rhombohedral Mo2Ti3C2N3 [R3m] (pressure: 4 GPa) was studied in PBEsol, where its volume equals 9.6 Å³/atom. rhombohedral Pb2AsAt [R-3m] was studied in r2SCAN+rVV10, where its electrons per atom (filled shells, Pb 6s) equals 1.9, its band centre from the Fermi level (filled shells, Pb 6s) equals -8.20 eV, its electrons per atom (filled shells, Pb 6p) equals 1.8, its electrons per atom (filled shells, As 4s) equals 1.6, its band centre from the Fermi level (filled shells, As 4s) equals -10.68 eV and its electrons per atom (filled shells, As 4p) equals 3.7. monoclinic Nb2CuTe4 [Pm] was studied in r2SCAN, where its magnetic moment equals 0.00 μB/atom. Within HSE06, F at the O position in scheelite-type potassium pertechnetate is found to have a transition level above valence band (+1/0) of 2.88 eV and a transition level below conduction band (+1/0) of 1.89 eV. orthorhombic PtRh2Ca6 [Immm] was studied in r2SCAN, where its electrons per atom (filled shells, Rh 4d) equals 9.0, its band centre from the Fermi level (filled shells, Rh 4d) equals -1.87 eV, its electrons per atom (filled shells, Pt 5d) equals 9.5 and its band centre from the Fermi level (filled shells, Pt 5d) equals -2.65 eV. Within r2SCAN+rVV10, orthorhombic SnInCa4P2 [Amm2] is found to have a nearest neighbours (Ca–P) of 2.77 Å and a nearest neighbours (In–Sn) of 3.22 Å. Sr3Rh3Zn [Cmcm] was studied in r2SCAN, where its field gradient Vzz (Zn) equals 8.39 ×10²¹ V/m², its field gradient's asymmetry (Zn) equals 0.92, its quadrupole coupling size (Zn) equals 24.7 MHz and its highest NQR line (Zn) equals 6.63 MHz. Within r2SCAN+rVV10, a-Si0.55B0.45O1.775 (remark: a learned potential made the glass) is found to have a density of 2.093 g/cm³, a Young's modulus of 42.308 GPa, a mean coordination of the cations of 3.547, a mean bond length of 1.523 Å and a formation energy of -2.779 eV/atom.